Compound & Symmetry & Theory & L* value & CIE a* & b* & Colour coordinate C* (CIELAB) \\
\hline
Sc3CuAl3Si2 & P-62m & r²SCAN & 79 & 1 & 2 & 2 \\